DFT results

Task: estimate the r2SCAN meta-GGA result for orthorhombic PuMg2Ni2 (space group Pmmn, orthorhombic).
Answer: unit-cell volume 186.3 Å³ and number of atoms in the cell 10